## Ag3IrO4 (P4_122)
DFT-r2SCAN results
shortest Ir–O distance: 1.95 angstrom
shortest Ag–O distance: 2.13 angstrom

## ScNbO4 (I-4m2), gap: HSE06, wavelength: 193, thickness: 500
r²SCAN with independent particles and HSE06's gap, at long wavelengths results
index of refraction n(λ → ∞) at the independent-particle level: 2.11
independent-particle birefringence Δn in the long-wavelength limit: 0.006